Calculated properties

| formula | symmetry | case | method | remark | unpaired electrons (charge +2) | unpaired electrons (charge +1) | unpaired electrons (charge 0) | unpaired electrons (charge -1) |
|---|---|---|---|---|---|---|---|---|
| Lu2Ti4O11 | C2/c | chromium substituting for titanium, site 8f at 0.11 0.02 0.82 | r²SCAN with HSE06 band edges | further charges may be stable | 0.00 | 1 | 2 | 3 |